Calculated properties

1. Pt3Sn/Pd/Re(0001) at 150 °C: VASP (RPBE) lowest exchange energy Eex with the second layer -0.25 eV, E_ads(CO) -1.20 eV, metal–adsorbate stretching frequency of CO adsorbed atop 467 cm-1, vibrational frequency of the C–O stretch of CO on the atop site 2070 cm-1
2. Cu/Rh(111) surface (T = 190 °C, p = 10000 Pa): our DFT code (PBE) lowest exchange energy Eex with the second layer 0.37 eV, activation energy for O + H 1.14 eV, base-10 logarithm of the cleaning time in seconds -0.96